Calculated properties

Ni3Sn-type Mn3Sn, for T = 600 K; r2SCAN (remark: metallic, and in good metals electrons carry most of the heat; the lattice part leaves out scattering by electrons, so may be too high); κL along a 2.4 W/m-K; κL,b 2.4 W/m-K; lattice thermal conductivity along the c axis 3.1 W/m-K
RbAuBr2Cl2 (space group C2/c), for T = 300 K; r2SCAN+rVV10; phonon thermal conductivity (κph) 0.42 W/m-K; lattice thermal conductivity without isotope scattering 0.42 W/m-K; phonon thermal conductivity for a grain size of 100 nm 0.38 W/m-K; lattice thermal diffusivity αL 0.32 mm²/s; CV 1.33 MJ/(m³ K); heat-capacity-weighted phonon–phonon linewidth in per cent of frequency 7.2